Ta6FeGa2 (P-62m) | MS-B86bl | unit cell volume: 146.6 Å³ | number of formula units Z: 1 | volume per atom: 16.29 Å³